First-principles data

an independent-particle absorption spectrum (r2SCAN+rVV10, shifted to G0W0's gap) predicts that orthorhombic WVLiS4 (Pmma) (gap: G0W0, wavelength: 589, thickness: 30) has a computed energy of the absorption threshold above the fundamental gap of 0.41 eV, a real part of the complex refractive index at 589 nm of 4.10 and a birefringence value (Δn) at λ = 589 nm of 1.504.
an independent-particle absorption spectrum (r2SCAN+rVV10, shifted to HSE06's gap) predicts that trigonal Al2SiTe (P-3m1) has a computed energy of the absorption threshold above the fundamental gap of 1.19 eV, a birefringence value (Δn) at λ = 589 nm of 0.475 and a real part of the complex refractive index at 589 nm of 3.68.
an independent-particle absorption spectrum (r2SCAN, shifted to HSE06's gap) predicts that orthorhombic BaGeO2 (Cmcm) (gap: HSE06, wavelength: 589, thickness: 500) has a computed energy of the absorption threshold above the fundamental gap of 0.03 eV and a birefringence value (Δn) at λ = 589 nm of 0.171.